Compound & Space group & Functional & Energy of the lowest opposite-spin conduction state above the conduction band minimum [eV] & Splitting between the lowest and next conduction bands at the conduction band minimum [eV] & Minimum VB1–VB2 splitting over states near the VBM [eV] & Effective hole mass m$_{h}$* along the direction of smallest mass [m0] & Hole effective mass in the heaviest direction [m0] & Splitting between the spin-up and spin-down valence band maxima [eV] \\
\hline
cubic Rb$_{2}$GeF$_{6}$ & No. 225 & a calculation of effective masses (r2SCAN on HSE06's structure, without spin-orbit coupling) & 0.00 & 3.45 & 0.00 & 19.78 & 19.78 & 0.00 \\